According to r2SCAN+rVV10, Ga<sub>2</sub>AlTe<sub>3</sub> (space group C2/m, No. 12) has a volume of the conventional unit cell of 743.3 Å³, a number of formula units Z of 4 and a volume per atom of 30.97 Å³.